InMnMgO4 (P4122) / r2SCAN+U / root-mean-square displacement of Mg along one axis at 298 K 0.075 Å / root-mean-square displacement of Mn along one axis at 298 K 0.064 Å / root-mean-square displacement of In along one axis at 298 K 0.068 Å / root-mean-square displacement of O along one axis at 298 K 0.076 Å
Ba4GeP (P4/mmm) / r²SCAN / root-mean-square displacement of Ba along one axis at 298 K 0.137 Å / root-mean-square displacement of Ge along one axis at 298 K 0.124 Å / root-mean-square displacement of P along one axis at 298 K 0.121 Å
Ca6InO8 (Fm-3m) / r²SCAN / root-mean-square displacement of Ca along one axis at 298 K 0.077 Å / root-mean-square displacement of In along one axis at 298 K 0.064 Å / root-mean-square displacement of O along one axis at 298 K 0.079 Å
Rb5LiNiSi2O8 (C2/c) / r2SCAN+U / root-mean-square displacement of Rb along one axis at 298 K 0.151 Å / root-mean-square displacement of Li along one axis at 298 K 0.124 Å / root-mean-square displacement of Ni along one axis at 298 K 0.102 Å / root-mean-square displacement of Si along one axis at 298 K 0.101 Å / root-mean-square displacement of O along one axis at 298 K 0.125 Å
Zr7Sr2O16 (R-3) / r²SCAN / root-mean-square displacement of Sr along one axis at 298 K 0.072 Å / root-mean-square displacement of Zr along one axis at 298 K 0.057 Å / root-mean-square displacement of O along one axis at 298 K 0.073 Å
LiTi2P3O12 (R-3c) / r²SCAN / root-mean-square displacement of Li along one axis at 298 K 0.278 Å / root-mean-square displacement of Ti along one axis at 298 K 0.069 Å / root-mean-square displacement of P along one axis at 298 K 0.069 Å / root-mean-square displacement of O along one axis at 298 K 0.100 Å
Y4N2S3 (C2/m) / r²SCAN / root-mean-square displacement of Y along one axis at 298 K 0.072 Å / root-mean-square displacement of N along one axis at 298 K 0.078 Å / root-mean-square displacement of S along one axis at 298 K 0.086 Å
vuagnatite (CaAlSiO5H) / r²SCAN / root-mean-square displacement of Ca along one axis at 298 K 0.071 Å / root-mean-square displacement of Al along one axis at 298 K 0.062 Å / root-mean-square displacement of H along one axis at 298 K 0.122 Å / root-mean-square displacement of Si along one axis at 298 K 0.056 Å / root-mean-square displacement of O along one axis at 298 K 0.069 Å
LaZn5 (P6/mmm) / r²SCAN / root-mean-square displacement of La along one axis at 298 K 0.089 Å / root-mean-square displacement of Zn along one axis at 298 K 0.102 Å
BiGd3O7 (P-1) / r²SCAN / root-mean-square displacement of Gd along one axis at 298 K 0.068 Å / root-mean-square displacement of Bi along one axis at 298 K 0.056 Å / root-mean-square displacement of O along one axis at 298 K 0.085 Å
gadolinite (FeBe2Y2Si2O10) / r2SCAN+U / root-mean-square displacement of Y along one axis at 298 K 0.063 Å / root-mean-square displacement of Be along one axis at 298 K 0.069 Å / root-mean-square displacement of Fe along one axis at 298 K 0.069 Å / root-mean-square displacement of Si along one axis at 298 K 0.056 Å / root-mean-square displacement of O along one axis at 298 K 0.072 Å
Ag2GaBO4 (I-4) / r²SCAN / root-mean-square displacement of Ag along one axis at 298 K 0.120 Å / root-mean-square displacement of Ga along one axis at 298 K 0.078 Å / root-mean-square displacement of B along one axis at 298 K 0.081 Å / root-mean-square displacement of O along one axis at 298 K 0.098 Å
InAgCs2Cl6 double perovskite / r2SCAN+rVV10 / root-mean-square displacement of Cs along one axis at 298 K 0.157 Å / root-mean-square displacement of Ag along one axis at 298 K 0.130 Å / root-mean-square displacement of In along one axis at 298 K 0.108 Å / root-mean-square displacement of Cl along one axis at 298 K 0.161 Å
Ca3MgSn2 (Ibam) / r²SCAN / root-mean-square displacement of Ca along one axis at 298 K 0.125 Å / root-mean-square displacement of Mg along one axis at 298 K 0.117 Å / root-mean-square displacement of Sn along one axis at 298 K 0.108 Å
BeHoKF6 (P21/m) / r²SCAN / root-mean-square displacement of K along one axis at 298 K 0.135 Å / root-mean-square displacement of Ho along one axis at 298 K 0.075 Å / root-mean-square displacement of Be along one axis at 298 K 0.090 Å / root-mean-square displacement of F along one axis at 298 K 0.122 Å
SrSnV2O8 (C2/c) / r²SCAN / root-mean-square displacement of Sr along one axis at 298 K 0.107 Å / root-mean-square displacement of Sn along one axis at 298 K 0.076 Å / root-mean-square displacement of V along one axis at 298 K 0.080 Å / root-mean-square displacement of O along one axis at 298 K 0.107 Å